Calculated properties

Task: estimate the DFT (r2SCAN) result for Li2Ca3Al in P-3m1.
Answer: interband ε2 (3 eV) 4.8 and interband ε2 (5 eV) 2.2

Task: estimate the DFT (r2SCAN) result for Pd$_9$Sb$_2$Te in P4/mmm.
Answer: permittivity at 633 nm (ε1) -6.0 and permittivity at 633 nm (ε2) 31

Task: estimate the hybrid DFT (HSE06) result for ordered HgI$_{0.5}$Br$_{0.5}$ in I4mm.
Answer: calculated least direct gap 3.04 eV, calculated band gap with spin-orbit coupling 2.25 eV and calculated least direct gap with spin-orbit coupling 2.96 eV

Q: What does DFT (r2SCAN) give for La$_2$Mg$_2$Ru in C2/c?
A: The field gradient Vzz (La) is 13.4 ×10²¹ V/m², the field gradient's asymmetry (La) is 0.22, the quadrupole coupling size (La) is 66.9 MHz, the highest NQR line (La) is 14.3 MHz, the field gradient Vzz (Mg) is -1.16 ×10²¹ V/m² and the field gradient's asymmetry (Mg) is 0.80.

Q: What does MACE-MPA-0 (machine-learned potential) give for AuCoP in F$\bar{4}$3m?
A: The lowest optical phonon at the zone centre (negative if imaginary) is 141.3 cm⁻¹.

Q: What does hybrid DFT (HSE06) give for Co$_6$O$_5$F$_7$ in P1?
A: The sizes of the largest moments within atomic spheres (Co) is 3.03 μB and the sizes of the largest moments within atomic spheres (O) is 0.33 μB.

Q: What does DFT (r2SCAN) give for a neutral Cl vacancy defect in Rb$_2$GeCl$_4$Br$_2$ in I4/mmm (36 atoms per supercell)?
A: The mean outward shift of the defect site's first shell of neighbours is 0.122 Å and the largest shift of a host atom is 0.162 Å.

Q: What does DFT (r2SCAN) give for a neutral La-on-Pd antisite defect in La$_3$Pd in Cmcm (24-site supercell, μ_Pd at the Pd-rich limit)?
A: The formation energy is 2.64 eV.

Q: What does DFT (r2SCAN) give for Sc4ZnGeC2 in P-6m2?
A: The absorption of a small sphere in water (400 to 700 nm) is 21 μm²/μm³ and the absorption of a small sphere in water (700 to 1350 nm) is 5.6 μm²/μm³.

Q: What does r²SCAN+rVV10 give for amorphous Ag11Se60S29 (remark: a learned potential made the glass; this method failed its lab check; its conductivities tend to be low)?
A: The Allen-Feldman thermal conductivity (600 K) is 0.151 W/(m K).

Q: What does hybrid DFT (HSE06) give for Zn$_2$Sc$_3$SbS$_8$ in R$\bar{3}$m?
A: The volume is 21.4 Å³/atom.

Task: estimate the DFT (r2SCAN) result for AgAu2Zn in P4/mmm.
Answer: bulk modulus 129 GPa

Task: estimate the DFT (r2SCAN) result for Cu$_2$MnGeS$_4$ in I$\bar{4}$2m.
Answer: vibrational free energy (50 K) 38 meV/atom, vibrational free energy (100 K) 35 meV/atom, vibrational free energy (200 K) 18 meV/atom, vibrational free energy (298 K) -9 meV/atom, vibrational free energy (600 K) -132 meV/atom and vibrational free energy (1000 K) -355 meV/atom

Task: estimate the DFT (r2SCAN) result for Ni$_2$AuGa in Fm$\bar{3}$m.
Answer: lowest optical phonon at the zone centre (negative if imaginary) 148.5 cm⁻¹

Task: estimate the r²SCAN+U result for ZnCoSi$_2$O$_6$ in Pbca.
Answer: electron density of states mass 22 m_e, effective density of conduction states at 300 K 2.6e+21 per cm³, distance to the next conduction band of its spin 0.00 eV, hole mass 25 m_e, hole density of states mass 13 m_e and effective density of valence states at 300 K 1.2e+21 per cm³

Q: What does N12 give for Rb$_2$Mg$_2$AsSb in P4mm?
A: The lowest optical phonon at the zone centre (negative if imaginary) is 65.51 cm⁻¹.